First-principles data

## nitrogen trifluoride (NF₃) (I4̄3m)
BSE on r²SCAN results
linear dichroism in F K-edge XAS: 0.00 Mb
redshift of the first fluorine K-edge peak from the conduction band onset by the Bethe-Salpeter equation: 8.6 eV